r²SCAN+U+rVV10 gives monoclinic C4H12N2O10P2V2 [#14] a unit cell volume (Z = 2) of 568.3 Å³ and a volume per atom of 8.880 Å³.
r²SCAN+rVV10 predicts that orthorhombic La2YTe4 [#74] has a cell volume V of 998.2 Å³ and a number of atoms in the cell of 28.
r2SCAN gives rhombohedral Ba2LaSb4 [#166] a unit cell volume (hexagonal axes) of 811.6 Å³, a number of atoms in the cell of 21 and a volume per atom of 38.65 Å³.
r2SCAN predicts that cubic RhIrP [#216] has a volume of the unit cell of 168.7 Å³ and a number of formula units Z of 4.
MACE-MPA-0 (machine-learned potential) predicts that orthorhombic CdAs [#61] has a conventional cell volume of 401.1 Å³ and a number of formula units Z of 8.
HSE06 predicts that AuCuGa2O4 [P-6m2] has a conventional cell volume of 92.14 Å³ and a number of formula units Z of 1.
r2SCAN predicts that hexagonal Hf2Zr7 [#189] has a cell volume V (9 atoms) of 208.0 Å³.
PET-MAD-S 1.6+D3(BJ) (machine-learned potential) gives monoclinic Sr2MgBr6 [#12] a unit cell volume (Z = 2) of 527.7 Å³.
B3LYP predicts that monoclinic lead(II) chromate [#14] has a volume of the unit cell (24 atoms) of 382.3 Å³.
r2SCAN gives LiLu2CuSe4 [P21/c] a unit cell volume (Z = 4) of 734.4 Å³.
MACE-MPA-0 (machine-learned potential) gives AlB2-type MgB2 [P6/mmm] a volume of the conventional unit cell of 28.38 Å³, a number of formula units Z of 1 and a volume per atom of 9.461 Å³.
r²SCAN+D4 predicts that (C2N2SCl2)(Cl2) [P-1] has a unit cell volume (Z = 2) of 392.0 Å³.
PBEsol predicts that trigonal TaW4MoP6 [#156] has a volume of the conventional unit cell of 191.4 Å³ and a number of formula units Z of 1.
r²SCAN+rVV10 gives tetragonal LaHf2Ga2 [#139] a volume of the conventional unit cell of 230.4 Å³ and a number of atoms in the cell of 10.
PET-MAD-S 1.6 (machine-learned potential) gives hexagonal Mg2Ga [#194] a unit-cell volume (6 atoms) of 121.9 Å³.
PET-MAD-S 1.6 (machine-learned potential) predicts that rhombohedral Pb2Cd3S4Se [#160] has a unit-cell volume (hexagonal axes) of 886.6 Å³ and a number of formula units Z of 3.
SevenNet-0 (machine-learned potential) predicts that orthorhombic-I ZrO2 [Pbca] has a unit cell volume of 293.1 Å³ and a number of atoms in the cell of 24.
r²SCAN+rVV10 predicts that orthorhombic Ta3VIr2 [#42] has a cell volume (24 atoms) of 398.1 Å³.
SevenNet-l3i5 (machine-learned potential) predicts that orthorhombic InLi3S2 [#67] has a volume of the conventional unit cell of 625.3 Å³, a number of atoms in the cell of 24 and a volume per atom of 26.05 Å³.
r²SCAN+rVV10 predicts that KMg(OH)3 [R3] has a unit cell volume (hexagonal axes, Z = 3) of 228.5 Å³ and a volume per atom of 9.520 Å³.
PBEsol predicts that orthorhombic CsRbLi2Br3Cl [#38] has a volume of the conventional unit cell of 494.3 Å³ and a number of atoms in the cell of 16.
HSE06 predicts that rhombohedral In3Ga2P3As2 [#160] has a unit cell volume (hexagonal axes) of 737.9 Å³ and a number of atoms in the cell of 30.
PBE gives trigonal Mg3S2Te [#156] a conventional cell volume of 159.1 Å³ and a number of formula units Z of 1.
r²SCAN+rVV10 gives tetragonal aluminum orthotantalate [#109] a unit cell volume (Z = 4) of 245.8 Å³.